Computed values

1. ε-Fe2N-type W₂C: r²SCAN square root of the c-axis mean-square displacement (MSD) of W at 298 K 0.054 Å, root-mean-square displacement of tungsten perpendicular to the c axis at 298 K 0.056 Å, square root of the c-axis mean-square displacement (MSD) of C at 298 K 0.065 Å, root-mean-square displacement of carbon perpendicular to the c axis at 298 K 0.058 Å